First-principles data

Co2Rh5Pt5 (No. 12); r2SCAN; magnetisation: 0.62 T; spin polarisation at Fermi level: -4 %
Y2C3N6 (R-3c); PET-OMat-S (machine-learned potential); volume: 16 Å³/atom
ScZr2InN (P4/mmm); r2SCAN; mean Bader basin volume (Sc): 11.6 Å³; mean Bader basin volume (Zr): 16.8 Å³; mean Bader basin volume (In): 31.9 Å³; mean Bader basin volume (N): 13.2 Å³
Ba5Ag2Bi(103) slab (No. 140); r2SCAN; surface energy: 0.4 J/m2
CsYSTe (No. 160); PBEsol; lowest optical phonon at the zone centre (negative if imaginary): 55.99 cm⁻¹; mean electronic relative permittivity: 6.407; long-wavelength refractive index (mean over directions): 2.531; birefringence (extraordinary less ordinary index): -0.329
Ga3Al2P4Bi (No. 160); r2SCAN; volume: 22 Å³/atom
CaAuGaAl (No. 36); r2SCAN; interband ε2 (3 eV): 16; interband ε2 (5 eV): 5.0
MgHgGe2P4 (No. 82); HSE06; volume: 22 Å³/atom
Ag6ZnSb (No. 2); r2SCAN; nearest neighbours (Ag–Zn): 2.69 Å; nearest neighbours (Ag–Ag): 2.74 Å; nearest neighbours (Ag–Sb): 2.89 Å
CaFe2O4-type BaLa2O4, electrons; HSE06 with spin–orbit coupling; highest power factor over relaxation time (300 K): 4.0 ×10¹⁰ W/(m K² s); highest power factor over relaxation time (600 K): 11 ×10¹⁰ W/(m K² s); highest power factor over relaxation time (900 K): 18 ×10¹⁰ W/(m K² s)
amorphous Zr76Fe24; r2SCAN (remark: a learned potential made the glass; this method failed its lab check); vibrational thermal conductivity at 300 K: 0.62 W/(m K)
Zn2Co3O8 (No. 186); r2SCAN; density: 5.70 g/cm³; energy above competing phases: 47 meV/atom; cohesive energy: 4.36 eV/atom